Computed values

rhombohedral Eu6 O12 Po1 in No. 148 by r²SCAN → number of electrons in occupied 2p states per O atom 4.8, oxygen 2p band centre (filled states only, valence band top at zero) -2.60 eV
trigonal rubidium silver cerium bromide (RbAgCeBr₆) in No. 163 by r2SCAN+rVV10 → number of electrons in occupied 4p states per Rb atom 6.0, rubidium 4p band centre (filled states only, valence band top at zero) -9.66 eV, number of electrons in occupied 4d states per Ag atom 9.9, silver 4d band centre (filled states only, valence band top at zero) -1.96 eV, number of electrons in occupied 5d states per Ce atom 2.0, number of electrons in occupied 4f states per Ce atom 1.0
monoclinic Ag6 Se2 Te1 in No. 15 by r²SCAN → number of electrons in occupied 4d states per Ag atom 9.9, DOS-weighted average of E − EF over occupied Ag 4d states -4.23 eV, number of electrons in occupied 5s states per Te atom 1.8, DOS-weighted average of E − EF over occupied Te 5s states -11.52 eV, number of electrons in occupied 5p states per Te atom 4.8, DOS-weighted average of E − EF over occupied Te 5p states -2.84 eV
rhombohedral La3 Mn2 O14 Sb3 in No. 166 by r2SCAN+U → number of electrons in occupied 5d states per La atom 1.1, lanthanum 5d band centre (filled states only, valence band top at zero) -3.86 eV, number of electrons in occupied 4f states per La atom 0.2, lanthanum 4f band centre (filled states only, valence band top at zero) -2.84 eV, number of electrons in occupied 3d states per Mn atom 5.1, manganese 3d band centre (filled states only, valence band top at zero) -2.74 eV
hexagonal lithium barium copper arsenide (LiBa₂CuAs₂) in No. 187 by r2SCAN+rVV10 → number of electrons in occupied 5p states per Ba atom 6.0, barium 5p band centre (filled states only, valence band top at zero) -13.49 eV, number of electrons in occupied 3d states per Cu atom 9.8, copper 3d band centre (filled states only, valence band top at zero) -2.70 eV, number of electrons in occupied 4s states per As atom 1.8, arsenic 4s band centre (filled states only, valence band top at zero) -9.94 eV
tetragonal ZrTa₂Ga₂ intermetallic in No. 127 by r²SCAN → number of electrons in occupied 4d states per Zr atom 3.0, DOS-weighted average of E − EF over occupied Zr 4d states -1.59 eV, number of electrons in occupied 5d states per Ta atom 4.1, DOS-weighted average of E − EF over occupied Ta 5d states -1.77 eV, number of electrons in occupied 4s states per Ga atom 1.0, DOS-weighted average of E − EF over occupied Ga 4s states -7.10 eV
monoclinic Mg1 P1 S2 Se1 in No. 12 by r2SCAN+rVV10 → number of electrons in occupied 3p states per P atom 3.0, number of electrons in occupied 4p states per Se atom 4.7, selenium 4p band centre (filled states only, valence band top at zero) -1.89 eV, number of electrons in occupied 3p states per S atom 4.8, sulfur 3p band centre (filled states only, valence band top at zero) -2.47 eV
monoclinic barium silver telluride (Ba₃Ag₂Te₄) in No. 12 by r2SCAN+rVV10 → number of electrons in occupied 4d states per Ag atom 9.9, silver 4d band centre (filled states only, valence band top at zero) -3.75 eV, number of electrons in occupied 5p states per Ba atom 6.0, barium 5p band centre (filled states only, valence band top at zero) -13.09 eV, number of electrons in occupied 5s states per Te atom 1.8, tellurium 5s band centre (filled states only, valence band top at zero) -10.16 eV
monoclinic LaRhIn intermetallic in No. 11 by r²SCAN → number of electrons in occupied 5s states per In atom 1.1, DOS-weighted average of E − EF over occupied In 5s states -5.83 eV, number of electrons in occupied 5p states per In atom 1.9, DOS-weighted average of E − EF over occupied In 5p states -2.43 eV
rhombohedral ordered Na₀.₇₅Li₀.₂₅NO₃ in No. 155 by r²SCAN → number of electrons in occupied 2p states per N atom 1.8, nitrogen 2p band centre (filled states only, valence band top at zero) -7.68 eV, number of electrons in occupied 2p states per O atom 4.5, oxygen 2p band centre (filled states only, valence band top at zero) -3.02 eV
orthorhombic NbNi₂Ir intermetallic in No. 63 by r²SCAN → number of electrons in occupied 4d states per Nb atom 4.3, DOS-weighted average of E − EF over occupied Nb 4d states -3.53 eV, number of electrons in occupied 3d states per Ni atom 8.8, DOS-weighted average of E − EF over occupied Ni 3d states -2.21 eV, number of electrons in occupied 5d states per Ir atom 8.0, DOS-weighted average of E − EF over occupied Ir 5d states -3.62 eV
tetragonal H14 N6 Na2 Ni1 in No. 87 by r2SCAN+rVV10 → number of electrons in occupied 3d states per Ni atom 8.6, nickel 3d band centre (filled states only, valence band top at zero) -0.89 eV, number of electrons in occupied 2p states per N atom 4.4, nitrogen 2p band centre (filled states only, valence band top at zero) -5.19 eV, number of electrons in occupied 1s states per H atom 0.5, hydrogen 1s band centre (filled states only, valence band top at zero) -7.60 eV